{"compound": "Sr2InGeS5", "space_group": "No. 36", "method": "r²SCAN", "shear modulus [GPa]": 24.7, "Young's modulus [GPa]": 63.2, "Poisson ratio": 0.28, "density [g/cm³]": 4.07, "hydrostatic bulk modulus [GPa]": 45.9, "universal anisotropy index": 1.1}
{"compound": "In3CrF6", "space_group": "Pmn21", "method": "r2SCAN+U", "shear modulus [GPa]": 9, "Young's modulus [GPa]": 23}
{"compound": "Y4Ni3HfO14", "space_group": "No. 166", "method": "r2SCAN+U", "shear modulus [GPa]": 114, "Young's modulus [GPa]": 288}
{"compound": "Cu2Ag6Zn3Si2", "space_group": "No. 123", "method": "r²SCAN", "shear modulus [GPa]": 31, "Young's modulus [GPa]": 86}
{"compound": "AgSeF5", "space_group": "No. 9", "method": "r²SCAN", "shear modulus [GPa]": 6.4, "Young's modulus [GPa]": 17.1, "Poisson ratio": 0.33, "density [g/cm³]": 4.64, "hydrostatic bulk modulus [GPa]": 15.1, "universal anisotropy index": 1.9}
{"compound": "CoRh2Ga4", "space_group": "R-3m", "method": "r²SCAN", "shear modulus [GPa]": 52.0, "Young's modulus [GPa]": 140, "Poisson ratio": 0.35, "density [g/cm³]": 8.96, "hydrostatic bulk modulus [GPa]": 157, "universal anisotropy index": 0.41}
{"compound": "praseodymium zirconate pyrochlore", "experimental value": "density 6270 kg/m³", "method": "r²SCAN", "shear modulus [GPa]": 92.8, "Young's modulus [GPa]": 236, "Poisson ratio": 0.27, "density [g/cm³]": 6.14, "hydrostatic bulk modulus [GPa]": 174, "universal anisotropy index": 0.00}
{"compound": "MgV4O8", "space_group": "No. 8", "method": "r2SCAN+U", "shear modulus [GPa]": 59.9, "Young's modulus [GPa]": 157, "Poisson ratio": 0.31, "density [g/cm³]": 3.96, "hydrostatic bulk modulus [GPa]": 134, "universal anisotropy index": 0.51}
{"compound": "Ca3IrO6", "space_group": "No. 148", "method": "r²SCAN", "shear modulus [GPa]": 47.5, "Young's modulus [GPa]": 125, "Poisson ratio": 0.32, "density [g/cm³]": 4.91, "hydrostatic bulk modulus [GPa]": 115, "universal anisotropy index": 0.24}
{"compound": "HfZrPd4Al2", "space_group": "No. 187", "method": "r²SCAN", "shear modulus [GPa]": 54.3, "Young's modulus [GPa]": 147, "Poisson ratio": 0.35, "density [g/cm³]": 9.18, "hydrostatic bulk modulus [GPa]": 162, "universal anisotropy index": 0.16}
{"compound": "La6ZnSi2", "space_group": "No. 71", "method": "r²SCAN", "shear modulus [GPa]": 21.6, "Young's modulus [GPa]": 54.4, "Poisson ratio": 0.26, "density [g/cm³]": 5.80, "hydrostatic bulk modulus [GPa]": 37.1}
{"compound": "samarium molybdate", "space_group": "No. 15", "experimental value": "Sm2Mo3O12 (phase not stated): density 5.36 g/cm³", "method": "r²SCAN", "shear modulus [GPa]": 17.3, "Young's modulus [GPa]": 48.2, "Poisson ratio": 0.39, "density [g/cm³]": 5.45, "hydrostatic bulk modulus [GPa]": 74.7, "universal anisotropy index": 11}
{"compound": "barium cuprate", "space_group": "No. 63", "method": "r2SCAN+U", "shear modulus [GPa]": 32, "Young's modulus [GPa]": 86}
{"compound": "GdRuZnB6", "space_group": "Pbam", "method": "r²SCAN", "shear modulus [GPa]": 148, "Young's modulus [GPa]": 359}
{"compound": "ScSbS3", "space_group": "No. 11", "method": "r²SCAN", "shear modulus [GPa]": 15, "Young's modulus [GPa]": 37}
{"compound": "YAgO2", "space_group": "No. 194", "method": "r²SCAN", "shear modulus [GPa]": 30.5, "Young's modulus [GPa]": 84.2, "Poisson ratio": 0.38, "density [g/cm³]": 5.76, "hydrostatic bulk modulus [GPa]": 113, "universal anisotropy index": 6.2}
{"compound": "CoIr4", "space_group": "No. 166", "method": "r²SCAN", "shear modulus [GPa]": 204, "Young's modulus [GPa]": 508, "Poisson ratio": 0.25, "density [g/cm³]": 20.1, "hydrostatic bulk modulus [GPa]": 336, "universal anisotropy index": 0.34}
{"compound": "TaNi4B2", "space_group": "No. 65", "method": "r²SCAN", "shear modulus [GPa]": 132, "Young's modulus [GPa]": 340, "Poisson ratio": 0.29, "density [g/cm³]": 10.6, "hydrostatic bulk modulus [GPa]": 268, "universal anisotropy index": 0.65}
{"compound": "TiV9O25", "space_group": "No. 2", "method": "r2SCAN+U", "shear modulus [GPa]": 31, "Young's modulus [GPa]": 71}
{"compound": "Ca3YbVO5", "space_group": "No. 8", "method": "r2SCAN+U", "shear modulus [GPa]": 87, "Young's modulus [GPa]": 213}
{"compound": "Zr6CoCu", "space_group": "No. 139", "method": "r²SCAN", "shear modulus [GPa]": 49.7, "Young's modulus [GPa]": 129, "Poisson ratio": 0.30, "density [g/cm³]": 6.95, "hydrostatic bulk modulus [GPa]": 106, "universal anisotropy index": 0.39}
{"compound": "ThOs2Si2", "space_group": "I4/mmm", "method": "r²SCAN", "shear modulus [GPa]": 104, "Young's modulus [GPa]": 265, "Poisson ratio": 0.27, "density [g/cm³]": 12.8, "hydrostatic bulk modulus [GPa]": 190, "universal anisotropy index": 0.13}
{"compound": "Ba2Au4Ge3Sb", "space_group": "P-4m2", "method": "r²SCAN", "shear modulus [GPa]": 23.0, "Young's modulus [GPa]": 62.5, "Poisson ratio": 0.36, "density [g/cm³]": 9.78, "hydrostatic bulk modulus [GPa]": 72.0}
{"compound": "YMn4Ga8", "space_group": "No. 139", "method": "r²SCAN", "shear modulus [GPa]": 45.2, "Young's modulus [GPa]": 114, "Poisson ratio": 0.26, "density [g/cm³]": 6.95, "hydrostatic bulk modulus [GPa]": 76.8, "universal anisotropy index": 0.08}
{"compound": "DyAl3", "space_group": "No. 221", "experimental value": "DyAl3 (phase not stated): density 5.267 g/cm³ (X-ray density)", "method": "r²SCAN", "shear modulus [GPa]": 72.6, "Young's modulus [GPa]": 169, "Poisson ratio": 0.17, "density [g/cm³]": 5.33, "hydrostatic bulk modulus [GPa]": 84.6, "universal anisotropy index": 0.00}
{"compound": "LiV3Se4", "space_group": "No. 215", "method": "r²SCAN", "shear modulus [GPa]": 11, "Young's modulus [GPa]": 31}
{"compound": "Ca2PdGe3", "space_group": "No. 191", "method": "r²SCAN", "shear modulus [GPa]": 42, "Young's modulus [GPa]": 105}
{"compound": "PdGe2", "space_group": "Pnnm", "method": "r²SCAN", "shear modulus [GPa]": 47, "Young's modulus [GPa]": 125}
{"compound": "ZnAl2S4", "space_group": "Fd-3m", "method": "r2SCAN+rVV10", "shear modulus [GPa]": 51, "Young's modulus [GPa]": 130}
{"compound": "In3SnO6", "space_group": "No. 148", "method": "r²SCAN", "shear modulus [GPa]": 52, "Young's modulus [GPa]": 139}
{"compound": "Hf2TiNiIr2Al3", "space_group": "No. 38", "method": "r²SCAN", "shear modulus [GPa]": 91.2, "Young's modulus [GPa]": 234, "Poisson ratio": 0.28, "density [g/cm³]": 10.8, "hydrostatic bulk modulus [GPa]": 178, "universal anisotropy index": 0.26}
{"compound": "Ba4Zr3O10", "space_group": "No. 139", "method": "r²SCAN", "shear modulus [GPa]": 77.0, "Young's modulus [GPa]": 195, "Poisson ratio": 0.26, "density [g/cm³]": 6.10, "hydrostatic bulk modulus [GPa]": 138, "universal anisotropy index": 0.20}